Simulation summary

We ran r2SCAN meta-GGA on CmCO in C2/m and found that its hole effective mass m$_{h}$* at 12° to the [10−1] axis is 2.0 m_0, its b-axis hole effective mass is 4.7 m_0 and its hole effective mass m$_{h}$* at 10° to the [101] axis is 16 m_0.
When La$_{2}$RhIrAs$_{2}$O$_{2}$ in #115 is calculated with r2SCAN meta-GGA, the modulus of elasticity in shear is 51.8 GPa, the Young's modulus E is 133 GPa, the Poisson's ratio ν is 0.29, the ρ$_{calc}$ is 8.62 g/cm3, the bulk modulus is 103 GPa and the universal anisotropy factor A$_{U}$ is 0.63.
We ran r2SCAN meta-GGA on Al$_{4}$B$_{3}$As$_{7}$ in #44 and found that its ΔH$_{f}$ is -0.23 eV/atom.
We ran r2SCAN + spin-orbit coupling on holes in BaZr(BO$_{3}$)$_{2}$ (barium zirconium borate) in #167 and found that its S at carrier concentration 1e+18 cm⁻³ and T = 900 K is 779 μV K⁻¹, its S at carrier concentration 1e+19 cm⁻³ and T = 900 K is 581 μV K⁻¹, its S at carrier concentration 1e+20 cm⁻³ and T = 900 K is 383 μV K⁻¹ and its S at carrier concentration 1e+21 cm⁻³ and T = 900 K is 191 μV K⁻¹.
We ran SevenNet-l3i5 (machine-learned potential) on YLaNi$_{4}$Ga$_{2}$ in #187 and found that its elastic stiffness constant C$_{44}$ is 25.58 GPa, its Hill-averaged Poisson ratio is 0.354, its longitudinal sound speed in the polycrystalline material is 4.426 km/s, its shear sound speed (polycrystalline) is 2.106 km/s and its Debye temperature from elastic wave velocities is 271.8 K.
When FeRhPt in Cmcm is calculated with r2SCAN + spin-orbit coupling, the magnetocrystalline anisotropy K is 1.89 MJ/m³, the anisotropy energy E$_{ani}$ is 0.50 meV per magnetic atom, the anisotropy field B$_{a}$ is 4.0 T, the magnetic hardness parameter √(K/(μ₀M_s²)) is 1.31, the upper limit of the energy product is 276 kJ/m³ and the net spin magnetization is 1.18 T.
When Ag$_{5}$In in #189 is calculated with optB88-vdW, the DOS within ~0.2 eV of E$_{F}$ is 0.281 states/eV per atom.
We ran HSE06 hybrid DFT on N on O's site next to N on O's site in HfSiO4 in I41/amd (remark: the host may rearrange around N_O–N_O(+3)) and found that its (2+/3+) CTL above the VBM is 1.51 eV and its (2+/3+) CTL below the CBM is 5.73 eV.
When CuPdBr$_{6}$ in #12 is calculated with r2SCAN+rVV10, the E$_{hull}$ is 33 meV atom⁻¹, the cohesive energy (E$_{coh}$) is 2.48 eV/atom and the ρ$_{calc}$ is 4.96 g/cm3.
When In2Ga2S3Se in R3m is calculated with r2SCAN+D3(BJ)+SOC, the ΔH$_{f}$ is -0.74 eV/atom.
When GaSb2O6 in P42/mnm is calculated with HSE06 hybrid DFT, the computed band gap in the presence of spin-orbit coupling is 0.00 eV.
When GeTeSe in P1 is calculated with r2SCAN+rVV10, the ∂E$_{g}$/∂p is -105 meV/GPa, the computed V(dE_g/dV) is 2.07 eV, the computed volume deformation potential of the minimum direct band gap is -0.04 eV and the bulk modulus is 19.6 GPa.
We ran r2SCAN+rVV10 on AgIn$_{5}$Te$_{4}$S$_{4}$ in #111 and found that its magnetic moment per atom is 0.00 μB/atom.
We ran r2SCAN meta-GGA on Ni–Si glass (73 at.% Ni and 27 at.% Si) (remark: a learned potential made the glass; some cells are partly ordered) and found that its constant-volume specific heat (harmonic approximation, 100 K) is 0.238 J/g·K, its constant-volume specific heat (harmonic approximation, 150 K) is 0.334 J/g·K, its constant-volume specific heat (harmonic approximation, 200 K) is 0.389 J/g·K, its constant-volume specific heat (harmonic approximation, 250 K) is 0.421 J/g·K, its constant-volume specific heat (harmonic approximation, 300 K) is 0.441 J/g·K and its constant-volume specific heat (harmonic approximation, 400 K) is 0.463 J/g·K.
When electrons in NaBaBO3 in C2/m is calculated with r2SCAN + spin-orbit coupling, the S at carrier concentration 1e+18 cm⁻³ and T = 600 K is -521 μV K⁻¹, the S at carrier concentration 1e+19 cm⁻³ and T = 600 K is -325 μV K⁻¹, the S at carrier concentration 1e+20 cm⁻³ and T = 600 K is -145 μV K⁻¹ and the S at carrier concentration 1e+21 cm⁻³ and T = 600 K is -38 μV K⁻¹.
When Ti$_{4}$ZnBi$_{2}$ in #140 is calculated with r2SCAN meta-GGA, the ρ$_{calc}$ is 7.92 g/cm3, the ΔE vs. competing phases is -10 meV atom⁻¹, the cohesive energy (E$_{coh}$) is 3.81 eV/atom and the electronic DOS g(E$_{F}$) is 0.62 per eV per atom.